Calculated properties

double perovskite Ba₂LuO₆Ta was studied in GW (G0W0@r2SCAN), where its computed band gap equals 5.49 eV.
Within DFT-r2SCAN, BaLaFeO4 (I4mm) is found to have a maximum magnetic moment on an individual atom of 3.69 μB, a magnetisation μ0M of 0.00 T and an energy change from FM to the most stable non-FM ordering of -210 meV per magnetic atom.
AlAs₂B (P4̄m2) (ε_[100] = +0.5%, uniaxial) was studied in PBEsol on HSE06 bands with spin–orbit coupling (remark: doubtful), where its mean mobility of electrons over crystal directions at 300 K equals 196.5 cm² V⁻¹ s⁻¹, its electron mobility μe in the loading direction at T = 300 K equals 238.9 cm² V⁻¹ s⁻¹, its one-third of the trace of the hole mobility tensor at 300 K equals 786.1 cm² V⁻¹ s⁻¹, its hole mobility along the stress direction at 300 K equals 488.8 cm² V⁻¹ s⁻¹ and its average μh normal to the stress axis at 300 K equals 934.7 cm² V⁻¹ s⁻¹.
Within DFT-PBEsol, Zr2Cu2Zn (P4/mbm) is found to have a net magnetic moment μ of 0.00 Bohr magnetons per atom.